DFT results

With r2SCAN with HSE06 band edges, we obtain for Zr on the Y site in triclinic SrY2Si3O10 (P-1) (site 2i at 0.34 0.24 0.69) a (+1/0) thermodynamic transition level above the valence band edge of 5.49 eV, a (+1/0) thermodynamic transition level below the conduction band edge of 1.33 eV, a (0/-1) thermodynamic transition level above the valence band edge of 6.25 eV, a (0/-1) thermodynamic transition level below the conduction band edge of 0.56 eV, a (-1/-2) thermodynamic transition level above the valence band edge of 6.35 eV and a (-1/-2) thermodynamic transition level below the conduction band edge of 0.46 eV.
Calculations on B on the Ga site next to a vacant Ga site in wurtzite GaN with HSE06 (remark: B_Ga–v_Ga(+2) can rearrange into a lower defect; the host may rearrange around B_Ga–v_Ga(+2); B_Ga–v_Ga can rearrange into a lower defect) yield a (+2/+1) thermodynamic transition level above the valence band edge of 0.27 eV and a (+2/+1) thermodynamic transition level below the conduction band edge of 2.93 eV.